Computed values

Within DFT (r2SCAN), rutile vanadium(IV) oxide (space group #136) is found to have a unit-cell volume of 58.58 Å³ and a number of formula units Z of 2. Within DFT-PBE, C15 Laves phase BaPd2 (space group Fd-3m) is found to have a conventional cell volume of 527.5 Å³ and a number of atoms in the cell of 24. Within r2SCAN+rVV10, monoclinic Ag2HgSnSe2S2 (space group #5) is found to have a unit-cell volume (Z = 2) of 412.8 Å³. Within DFT (r2SCAN), layered lithium nickel dioxide (space group #166) is found to have a cell volume V (hexagonal axes, 12 atoms) of 99.39 Å³. Within r2SCAN+rVV10, triclinic C12H16Cl2N2Si (space group #2) is found to have a volume of the conventional unit cell (33 atoms) of 321.8 Å³. rhombohedral LaFCl2 (space group #160) was studied in r2SCAN+D3(BJ), where its unit cell volume (hexagonal axes, 12 atoms) equals 285.4 Å³ and its volume per atom equals 23.78 Å³. Within MACE-MPA-0+D3(BJ) (machine-learned potential), cubic carbon dioxide (space group #205) is found to have a unit cell volume (Z = 4) of 208.0 Å³ and a volume per atom of 17.34 Å³. Within r2SCAN-L, BaLaAgS3 (space group Cmcm) is found to have a unit cell volume (24 atoms) of 627.0 Å³. Within WC, tetragonal Mg4GeS5 (space group #79) is found to have a cell volume (Z = 2) of 366.6 Å³. Within DFT (r2SCAN), orthorhombic SrSn3Ti4O12 (space group #38) is found to have a unit cell volume of 533.5 Å³, a number of formula units Z of 2 and a volume per atom of 13.34 Å³. Within hybrid DFT (HSE06), Sr2ZnBi2 (space group Cmc21) is found to have a unit cell volume of 683.7 Å³, a number of formula units Z of 4 and a volume per atom of 34.19 Å³. cubic ZrPdSn (space group #216) was studied in SCAN0, where its volume of the unit cell (Z = 4) equals 251.1 Å³. Within DFT (r2SCAN), orthorhombic TcIr2 (space group #63) is found to have a unit-cell volume (12 atoms) of 169.3 Å³. cubic Mg3Hg12WSe16 (space group #217) was studied in r2SCAN+rVV10, where its cell volume V equals 1827 Å³ and its number of atoms in the cell equals 64. Within DFT-PBEsol, monoclinic Rh5NiIn6 (space group #10) is found to have a unit cell volume (Z = 1) of 192.6 Å³. orthorhombic Ni2Ru (space group #71) was studied in DFT-PBE, where its unit cell volume equals 71.46 Å³ and its number of atoms in the cell equals 6. Within hybrid DFT (HSE06), tetragonal ScPdCuGe2 (space group #119) is found to have a unit cell volume of 164.9 Å³, a number of formula units Z of 2 and a volume per atom of 16.49 Å³. monoclinic Si2H2Cl4 (space group #14) was studied in rVV10, where its unit cell volume (16 atoms) equals 356.8 Å³. Within DFT (r2SCAN), orthorhombic Be15SiB2C6 (space group #59) is found to have a conventional cell volume of 345.1 Å³ and a number of atoms in the cell of 48. orthorhombic Cu3GeO4 (space group #31) was studied in DFT (r2SCAN), where its cell volume equals 184.2 Å³ and its number of atoms in the cell equals 16. orthorhombic SnSi2Ge3 (space group #44) was studied in MACE-MPA-0 (machine-learned potential), where its conventional cell volume (Z = 2) equals 286.1 Å³. MnAl2Sn (space group P63/mmc) was studied in MACE-MPA-0 (machine-learned potential), where its cell volume equals 134.4 Å³ and its number of formula units Z equals 2. Within DFT-PBEsol, tetragonal TiSnS4 (space group #82) is found to have a unit cell volume (Z = 2) of 303.9 Å³. tetragonal NiRhP (space group #129) was studied in DFT (r2SCAN), where its unit cell volume equals 71.04 Å³, its number of formula units Z equals 2 and its volume per atom equals 11.84 Å³. Within PET-OMat-S (machine-learned potential), tetragonal Fe7Co5PdNi (space group #99) is found to have a cell volume V of 165.5 Å³, a number of formula units Z of 1 and a volume per atom of 11.82 Å³. Within DFT-PBE, tetragonal SmCo2ZnGa (space group #129) is found to have a volume of the unit cell (10 atoms) of 165.3 Å³. Within PET-OMat-S (machine-learned potential), rhombohedral K3Ag3Sb2 (space group #166) is found to have a unit cell volume (hexagonal axes) of 773.9 Å³ and a number of formula units Z of 3. Within DFT (r2SCAN), orthorhombic Ta2Nb10Sn3As (space group #47) is found to have a unit cell volume (16 atoms) of 291.2 Å³ and a volume per atom of 18.20 Å³. Within PBE+D3(BJ), monoclinic TaWSe4 (space group #12) is found to have a unit cell volume (24 atoms) of 493.1 Å³. rhombohedral ordered Sn0.75Si0.25 (space group #160) was studied in SevenNet-l3i5 (machine-learned potential), where its volume of the unit cell (hexagonal axes) equals 381.1 Å³ and its number of atoms in the cell equals 12. Within DFT (r2SCAN), orthorhombic Y3Sc7O14 (space group #38) is found to have a volume of the conventional unit cell (Z = 2) of 557.8 Å³. Within DFT-PBEsol, monoclinic Hf2GeSi3 (space group #5) is found to have a volume of the conventional unit cell of 194.2 Å³, a number of formula units Z of 2 and a volume per atom of 16.18 Å³.